DFT-HSE06 predicts that the Ga 2p3/2 core level of luzonite-type In3GaAs4 (P-43m) has an E_B referred to the valence-band maximum (VBM) of 1113.77 eV.
DFT-r2SCAN predicts that the Ti 2p core level of BaTiOF4 (Pbcm) (reference: titanium, in space group 194) has an E_B referred to the valence-band maximum (VBM) of 455.72 eV, a core-level shift of 1.92 eV, an initial-state shift of -0.62 eV and a core-hole screening contribution to the binding energy shift of 2.55 eV.
DFT-HSE06 gives Zr 3d5/2 core electrons in hafnium zirconium oxide Hf3ZrO8 (I-42m, No. 121) an E_B referred to the valence-band maximum (VBM) of 177.98 eV.
DFT-r2SCAN gives Te 3d core electrons in lead tin telluride Pb3SnTe4 (Pm-3m, No. 221) (reference: NiTe2, in space group 164) an E_B referred to the valence-band maximum (VBM) of 572.61 eV, a core-level shift of -0.01 eV, an initial-state shift of -0.48 eV and a core-hole screening contribution to the binding energy shift of 0.46 eV.
DFT-r2SCAN predicts that Mo 3d core electrons in KMoO3(IO3) (P21/c, No. 14) (reference: molybdenum, in space group 229) has an E_B referred to the valence-band maximum (VBM) of 229.92 eV, a core-level shift of 2.02 eV, an initial-state shift of 0.22 eV and a core-hole screening contribution to the binding energy shift of 1.80 eV.
DFT-HSE06 gives O 1s core electrons in stibioclaudetite (SbAsO3) an E_B referred to the valence-band maximum (VBM) of 527.86 eV.
DFT-HSE06 predicts that Ag 3d5/2 core electrons in delafossite silver aluminum oxide (R-3m, No. 166) has an E_B referred to the valence-band maximum (VBM) of 365.05 eV.
DFT-HSE06 gives O 1s core electrons in Mg2GeO4 (magnesium orthogermanate) (Pnma, No. 62) an E_B referred to the valence-band maximum (VBM) of 526.96 eV.
DFT-HSE06 gives O 1s core electrons in orthorhombic BTO an E_B referred to the valence-band maximum (VBM) of 526.25 eV.
DFT-r2SCAN predicts that O 1s core electrons in scheelite calcium tungsten oxide (reference: IrO2, in space group 136) has an E_B referred to the valence-band maximum (VBM) of 528.13 eV, a core-level shift of -1.87 eV, an initial-state shift of -3.49 eV and a core-hole screening contribution to the binding energy shift of 1.63 eV.
DFT-HSE06 gives Tl 4f7/2 core electrons in thallium thorium bromide Tl3ThBr7 (Cm, No. 8) an E_B referred to the valence-band maximum (VBM) of 115.73 eV.
DFT-HSE06 gives Mg 2p3/2 core electrons in güggenite (Cu2MgO3) an E_B referred to the valence-band maximum (VBM) of 47.18 eV.
DFT-HSE06 gives the Nb 3d5/2 core level of M-Nb2O5 (I4/mmm) an E_B referred to the valence-band maximum (VBM) of 203.44 eV.
DFT-r2SCAN predicts that O 1s core electrons in barium lanthanum platinum oxide BaLa2PtO5 (P4/mbm, No. 127) (reference: IrO2, in space group 136) has an E_B referred to the valence-band maximum (VBM) of 528.86 eV, a core-level shift of -1.14 eV, an initial-state shift of -2.21 eV and a core-hole screening contribution to the binding energy shift of 1.07 eV.
DFT-HSE06 gives Ga 2p3/2 core electrons in CuAu-ordered Ga2SbAs (P-4m2, No. 115) an E_B referred to the valence-band maximum (VBM) of 1113.94 eV.
r2SCAN+U gives Ba 3d5/2 core electrons in 2H-barium nickelate (P63/mmc, No. 194) an E_B referred to the valence-band maximum (VBM) of 776.74 eV.